Computed values

Formula & Space group & Case & Theory & Highest power factor over relaxation time (300 K) [×10¹⁰ W/(m K² s)] & Highest power factor over relaxation time (600 K) [×10¹⁰ W/(m K² s)] & Highest power factor over relaxation time (900 K) [×10¹⁰ W/(m K² s)] \\
\hline
zinc-blende AlP & F-43m & electrons & HSE06 + spin-orbit coupling & 8.1 & 22 & 42 \\